According to r2SCAN, PrRh2B2C in I4/mmm has an E_hull of 0.0 meV per atom, a N(EF) of 0.31 per eV per atom, a bare Sommerfeld coefficient of 4.44 mJ/(mol K²) and a theoretical density of 8.24 g/cm^3.

According to r2SCAN, the Sc-Pt-Zn compound Sc3Pt2Zn in P-3m1 has an E_hull of 0.0 meV per atom, a cohesive energy per atom of 5.20 eV per atom, a N(EF) of 0.57 per eV per atom, a bare Sommerfeld coefficient of 7.98 mJ/(mol K²), a theoretical density of 9.10 g/cm^3 and an E_form (SOC) of -1.031 eV per atom.

According to r2SCAN, LaAgInGa2 in I-4m2 has an E_hull of 0.0 meV per atom, a cohesive energy per atom of 3.53 eV per atom, a N(EF) of 0.25 per eV per atom, a bare Sommerfeld coefficient of 2.95 mJ/(mol K²) and a theoretical density of 7.60 g/cm^3.

At the r2SCAN level, CaZr5N6 in C2/m shows an E_hull of 14 meV per atom, a cohesive energy per atom of 6.82 eV per atom, a N(EF) of 0.26 per eV per atom, a bare Sommerfeld coefficient of 7.4 mJ/(mol K²) and a theoretical density of 6.52 g/cm^3.

According to r2SCAN, the Mn-Pd-Al compound MnPd4Al5 in P4/mmm has an E_hull of 40 meV per atom, a cohesive energy per atom of 4.53 eV per atom, a N(EF) of 0.34 per eV per atom, a bare Sommerfeld coefficient of 8.1 mJ/(mol K²) and a theoretical density of 7.20 g/cm^3.

According to r2SCAN, Mg3Au2Al in Immm has an E_hull of 83 meV per atom, a cohesive energy per atom of 3.03 eV per atom, a N(EF) of 0.29 per eV per atom, a bare Sommerfeld coefficient of 4.14 mJ/(mol K²), a theoretical density of 7.15 g/cm^3 and an E_form (SOC) of -0.450 eV per atom.

According to r2SCAN, the Y-V-Co compound YV2Co10 in Immm has an E_hull of 50 meV per atom, a cohesive energy per atom of 4.72 eV per atom, a N(EF) of 0.81 per eV per atom, a bare Sommerfeld coefficient of 25.0 mJ/(mol K²) and a theoretical density of 8.08 g/cm^3.

According to r2SCAN+rVV10, Cs2PuCl4 (cesium plutonium chloride) in I4/mmm has an E_hull of 43 meV per atom, a cohesive energy per atom of 3.80 eV per atom, a N(EF) of 0.08 per eV per atom, a bare Sommerfeld coefficient of 1.33 mJ/(mol K²), a theoretical density of 4.13 g/cm^3 and an E_form (SOC) of -2.247 eV per atom.

At the r2SCAN level, the Y-Au-Ga compound Y2Au4Ga5 in Fmmm shows an E_hull of 95 meV per atom, a cohesive energy per atom of 3.81 eV per atom, a N(EF) of 0.30 per eV per atom, a bare Sommerfeld coefficient of 7.9 mJ/(mol K²), a theoretical density of 10.11 g/cm^3 and an E_form (SOC) of -0.543 eV per atom.

At the r2SCAN+rVV10 level, Ba2InGa2Sb4 in C2/m shows an E_hull of 55 meV per atom, a cohesive energy per atom of 3.35 eV per atom, a N(EF) of 0.19 per eV per atom, a bare Sommerfeld coefficient of 4.05 mJ/(mol K²), a theoretical density of 6.12 g/cm^3 and an E_form (SOC) of -0.649 eV per atom.

According to r2SCAN, the Ni-Au-Al compound NiAuAl2 in P4/mmm has an E_hull of 78 meV per atom, a cohesive energy per atom of 4.28 eV per atom, a N(EF) of 0.23 per eV per atom, a bare Sommerfeld coefficient of 2.16 mJ/(mol K²), a theoretical density of 9.29 g/cm^3 and an E_form (SOC) of -0.477 eV per atom.

At the r2SCAN level, the Nb-Co-Ga compound NbCo4Ga in F-43m shows an E_hull of 166 meV per atom, a cohesive energy per atom of 4.76 eV per atom, a N(EF) of 0.89 per eV per atom, a bare Sommerfeld coefficient of 12.54 mJ/(mol K²) and a theoretical density of 8.83 g/cm^3.

At the r2SCAN+rVV10 level, Ba2AgZnN (barium silver zinc nitride) in P21/m shows an E_hull of 75 meV per atom, a cohesive energy per atom of 3.22 eV per atom, a N(EF) of 0.53 per eV per atom, a bare Sommerfeld coefficient of 6.30 mJ/(mol K²) and a theoretical density of 5.69 g/cm^3.

At the r2SCAN level, the Ca-Pd-Bi compound CaPd4Bi in F-43m shows an E_hull of 73 meV per atom, a cohesive energy per atom of 3.89 eV per atom, a N(EF) of 0.82 per eV per atom, a bare Sommerfeld coefficient of 11.52 mJ/(mol K²), a theoretical density of 10 g/cm^3 and an E_form (SOC) of -0.402 eV per atom.

According to r2SCAN, Sr6Ag5Au in Cmmm has an E_hull of 60 meV per atom, a cohesive energy per atom of 2.70 eV per atom, a N(EF) of 0.82 per eV per atom, a bare Sommerfeld coefficient of 23.3 mJ/(mol K²), a theoretical density of 5.98 g/cm^3 and an E_form (SOC) of -0.319 eV per atom.

According to r2SCAN, the Ba-Ca-Pt compound Ba2CaPt9 in R-3m has an E_hull of 61 meV per atom, a cohesive energy per atom of 5.47 eV per atom, a N(EF) of 0.61 per eV per atom, a bare Sommerfeld coefficient of 17.4 mJ/(mol K²), a theoretical density of 14.5 g/cm^3 and an E_form (SOC) of -0.662 eV per atom.

At the r2SCAN level, Nb2FePt9 in P4/mmm shows an E_hull of 34 meV per atom, a cohesive energy per atom of 6.27 eV per atom, a N(EF) of 0.27 per eV per atom, a bare Sommerfeld coefficient of 7.8 mJ/(mol K²), a theoretical density of 17.97 g/cm^3 and an E_form (SOC) of -0.528 eV per atom.

At the r2SCAN level, Ba4Bi3O11 (barium bismuth oxide) in Amm2 shows an E_hull of 78 meV per atom, a cohesive energy per atom of 4.50 eV per atom, a N(EF) of 0.15 per eV per atom, a bare Sommerfeld coefficient of 6.5 mJ/(mol K²), a theoretical density of 6.80 g/cm^3 and an E_form (SOC) of -1.857 eV per atom.

According to r2SCAN, Pu5S6 in C2/m has an E_hull of 39 meV per atom, a cohesive energy per atom of 5.24 eV per atom, a N(EF) of 0.44 per eV per atom, a bare Sommerfeld coefficient of 11.3 mJ/(mol K²), a theoretical density of 8.56 g/cm^3 and an E_form (SOC) of -2.110 eV per atom.

According to r2SCAN, the Y-In compound Y4In in I4/m has an E_hull of 95 meV per atom, a cohesive energy per atom of 3.98 eV per atom, a N(EF) of 0.74 per eV per atom, a bare Sommerfeld coefficient of 8.70 mJ/(mol K²) and a theoretical density of 5.18 g/cm^3.

At the r2SCAN level, the Ca-Mg-Pd compound Ca2Mg3Pd4 in Cmce shows an E_hull of 61 meV per atom, a cohesive energy per atom of 3.48 eV per atom, a N(EF) of 0.33 per eV per atom, a bare Sommerfeld coefficient of 6.93 mJ/(mol K²) and a theoretical density of 5.41 g/cm^3.

According to r2SCAN, TaMnNi14 in P4/mmm has an E_hull of 43 meV per atom, a cohesive energy per atom of 4.86 eV per atom, a N(EF) of 1.10 per eV per atom, a bare Sommerfeld coefficient of 41.4 mJ/(mol K²), a theoretical density of 9.89 g/cm^3 and an E_form (SOC) of -0.094 eV per atom.

According to r2SCAN, the Zr-In compound ZrIn3 in Pm-3m has an E_hull of 56 meV per atom, a cohesive energy per atom of 3.50 eV per atom, a N(EF) of 0.49 per eV per atom, a bare Sommerfeld coefficient of 4.60 mJ/(mol K²) and a theoretical density of 8.07 g/cm^3.

According to r2SCAN, ZrPd9Ga2 in P4/mmm has an E_hull of 23 meV per atom, a cohesive energy per atom of 4.63 eV per atom, a N(EF) of 0.54 per eV per atom, a bare Sommerfeld coefficient of 15.1 mJ/(mol K²) and a theoretical density of 10.87 g/cm^3.